Simulation summary

We ran r2SCAN on a (210)-oriented surface of orthorhombic TiCuGe in #62 and found that its workfunction is 4.56 eV.
We ran r2SCAN on rhombohedral Mn2Cu3Al in #166 and found that its highest magnetic moment on any atom is 4.09 μ_B, its magnetisation μ0M is 0.00 T, its magnitude of the spin polarisation P at the Fermi energy is 0.00 % and its E(lowest non-FM order) − E(FM) is -205 meV per magnetic atom. In experiments on Mn2Cu3Al (cubic, Fd-3m), the ordered moment is 4.5 μB (for Mn, 4.2 K).
When Ta2MoWSi2C6 in Cm (-1.2% biaxial strain in the (001) plane) is calculated with r2SCAN, the DOS within ~0.4 eV of EF is 0.384 states/eV per atom, the energy difference ΔE with respect to the unstrained lattice is 4.387 meV atom⁻¹ and the half-trace of the in-plane stress tensor (compression negative) is -4.724 GPa.
We ran r2SCAN on tetragonal CoSi4 in #139 and found that its electric field gradient Vzz at Co is 2.46 ×10²¹ V/m², its ηQ(Co) is 0.00, its abs(CQ) for Co is 25.0 MHz, its highest Co NQR frequency is 5.35 MHz, its electric field gradient Vzz at Si is 3.59 ×10²¹ V/m² and its ηQ(Si) is 0.06.
We ran r²SCAN+U on Fe2V4O13 in P21/c and found that its shear modulus is 29.6 GPa, its E is 71.4 GPa, its Poisson ratio is 0.20, its crystal density is 3.09 g/cm^3, its bulk modulus B is 36.8 GPa and its universal anisotropy index (5G_V/GR + KV/KR − 6) is 1.0. In the lab, Fe2V4O13 (phase not stated) shows a density of 3.12 g/cm³ (crystalline phase).
We ran HSE06 on orthorhombic AgCr(SeO3)2 in #33 and found that its calculated band gap is 3.88 eV.
We ran r2SCAN on RuZn8 in I4/mmm (remark: metallic, and in good metals electrons carry most of the heat) and found that its bulk/shear modulus ratio is 3.04, its longitudinal sound velocity vL is 4.49 km/s, its vt is 2.15 km/s, its vm is 2.42 km/s, its TD is 300 K and its lower limit of lattice thermal conductivity is 0.85 W/(m K).
When trigonal Zr3S5Te in #156 is calculated with HSE06+D3(BJ), the atomic volume is 22.4 Å³ per atom.
We ran r2SCAN on Ta2W5Mo in Pbam and found that its DOS at EF with SOC is 0.36 per eV per atom.
When orthorhombic In4SiS3 in #47 is calculated with PET-OMAD-S (machine-learned potential), the energy per atom referenced to the I4/mmm atomic arrangement is 6.803 meV atom⁻¹.
When cubic ScPtAs in #216 is calculated with LDA, the lowest optical-branch frequency at the BZ center (negative for an imaginary mode) is 165.6 cm-1.
We ran PBEsol on rhombohedral Mg3Hg5S8 in #160 (pressure: 2 GPa) and found that its atomic volume is 23.6 Å³ per atom.